DFT results

formula & method & cell volume V (Z = 4) [Å³] & volume per atom [Å³] \\
\hline
tetragonal SiS2 & GGA-PBEsol & 260.3 & 21.69 \\